First-principles data

Q: What does hybrid DFT (HSE06) give for NaBaAgSnSe4 (I-4, no. 82)?
A: The unit cell volume (Z = 2) is 470.3 Å³ and the volume per atom is 29.39 Å³.

Q: What does DFT (r2SCAN) give for RbIn3Ta3WO12 (R-3m)?
A: The unit-cell volume (hexagonal axes, Z = 3) is 891.6 Å³.

Task: estimate the DFT (r2SCAN) result for RbAlSn2Ge3 (P4_2/mmc, no. 131).
Answer: unit cell volume (Z = 2) 413.4 Å³

Task: estimate the DFT (r2SCAN) result for CuInHfS3 (Cmcm, no. 63).
Answer: unit cell volume 503.5 Å³ and number of formula units Z 4

Q: What does PET-OMat-S+D3(BJ) (machine-learned potential) give for beta-Si3N4 (P6_3/m, no. 176)?
A: The unit cell volume is 146.1 Å³ and the number of atoms in the cell is 14.

Task: estimate the PBEsol+SOC result for HfNbC2 (P-6m2, no. 187).
Answer: cell volume V (4 atoms) 48.38 Å³

Task: estimate the GFN1-xTB (tight binding) result for SnZrNb2S8 (P3m1, no. 156) (remark: doubtful: it relaxed to a cell whose proportions differ from the given one's by over 8%).
Answer: volume of the conventional unit cell 211.9 Å³ and number of atoms in the cell 12

Task: estimate the hybrid DFT (HSE06) result for YCd2SbO6 (R3, no. 146).
Answer: unit cell volume (hexagonal axes) 393.3 Å³ and number of formula units Z 3

Q: What does DFT (PBEsol) give for TaNbCN (P31m)?
A: The unit cell volume (Z = 3) is 131.4 Å³.

Task: estimate the r²SCAN+rVV10 result for InTeI (P6_3mc, no. 186).
Answer: unit cell volume 238.2 Å³, number of formula units Z 2 and volume per atom 39.70 Å³

Task: estimate the DFT (PBEsol) result for Al2NP (P3m1, no. 156).
Answer: unit cell volume (4 atoms) 59.77 Å³

Task: estimate the PET-MAD-S 1.6+D3(BJ) (machine-learned potential) result for Y2Sc2InN5 (C2/m, no. 12).
Answer: unit-cell volume (Z = 2) 256.6 Å³